Simulation summary

* Ge2Sb2Te5(0001)/RbLaS2(0001) heterointerface: r²SCAN+rVV10 with HSE06 band edges valence band offset (Ge2Sb2Te5 relative to RbLaS2) -0.04 eV, conduction band offset (Ge2Sb2Te5 relative to RbLaS2) -3.13 eV
* AlPO4(0001)/GaPO4(0001) heterointerface: r²SCAN+rVV10 with HSE06 band edges valence band offset (AlPO4 relative to GaPO4) -0.00575 eV, conduction band offset (AlPO4 relative to GaPO4) 1.12 eV
* YPtSb(100)/KCl(100) heterointerface, lattice match 2: r²SCAN+rVV10 with HSE06 band edges valence band offset (YPtSb relative to KCl) 5.55 eV, conduction band offset (YPtSb relative to KCl) -0.397 eV
* I-42d CuGaSe2(110) on F-43m CuBr(110): r²SCAN+rVV10 with dielectric-dependent hybrid r²SCAN band edges (remark: this method missed its lab check) valence band offset (CuGaSe2 relative to CuBr) 0.60 eV, conduction band offset (CuGaSe2 relative to CuBr) -0.76 eV
* P63mc InN(10-10) on P63mc GaN(11-20): r²SCAN+rVV10 with dielectric-dependent hybrid r²SCAN band edges (remark: this method missed its lab check) valence band offset (InN relative to GaN) 0.86 eV, conduction band offset (InN relative to GaN) -2.06 eV [observed: the interface of GaN with InN (wurtzite): valence band offset = 1.05 eV (in size), conduction band offset = 2.22 eV (in size, (0001) face)]
* BaO(100)/BeS(100) heterointerface: r²SCAN+rVV10 with HSE06 band edges valence band offset (BaO relative to BeS) 0.840 eV, conduction band offset (BaO relative to BeS) -0.0122 eV
* Bi2Se3(0001)/Bi2Te2S(0001) heterointerface: r²SCAN+rVV10 with HSE06 band edges valence band offset (Bi2Se3 relative to Bi2Te2S) -0.405 eV, conduction band offset (Bi2Se3 relative to Bi2Te2S) -0.418 eV
* BaSrTi2O6(100) [perovskite (110)]/La2Si2O7(011) heterointerface: r²SCAN+rVV10 with HSE06 band edges valence band offset (BaSrTi2O6 relative to La2Si2O7) 0.00748 eV, conduction band offset (BaSrTi2O6 relative to La2Si2O7) -3.64 eV